| Formula | Space group | Theory | Bulk modulus B0 [GPa] |
|---|---|---|---|
| Mn2GaCr3S8 | R-3m | DFT-r2SCAN | 88 |
| Li2Mn3(BO3)3 | P1 | r2SCAN+U | 89 |
| Zr2SnC MAX phase | - | MS2 | 136 |
| Ba2ScAg3Bi4 | P-4m2 | r2SCAN+rVV10 | 49 |
| Pd2In2Al | P-3m1 | DFT-r2SCAN | 118 |
| Y4Co3Cu | Pmm2 | DFT-r2SCAN | 68 |
| CrB-type NdPt | - | DFT-r2SCAN | 100 |
| ZrV3O9 | Cc | r2SCAN+U | 35 |
| Ti3Mn2Rh | P4/mmm | DFT-r2SCAN | 162 |
| KPdF3 | Pm-3m | DFT-r2SCAN | 76 |
| Sr2GeS4 | P21/m | DFT-r2SCAN | 36 |
| ZnAlSbTe | R3m | DFT-r2SCAN | 52 |
| NdHf3S6 | I41/amd | DFT-r2SCAN | 73 |
| Nb5In | Cmmm | DFT-r2SCAN | 163 |
| AlTaO4 | C2/m | DFT-r2SCAN | 202 |
| Mo3Al4Ge2 | C2 | DFT-r2SCAN | 169 |
| LaTlSe2 | R-3m | PET-OMat-S (machine-learned potential) | 34 |
| Sc2TiMnRh2 | P-3m1 | DFT-PBEsol | 157 |
| UBN | Cmcm | DFT-r2SCAN | 191 |
| Sr2CaAlO | P4/mmm | r2SCAN+rVV10 | 47 |
| MnCoB | Pnma | DFT-r2SCAN | 201 |
| Zn6Ge5SiAs12 | I-4 | DFT-r2SCAN | 71 |
| Ce(CO3)2 | I-42d | DFT-r2SCAN | 106 |
| CsScTe2 | P63/mmc | DFT-PBEsol | 32 |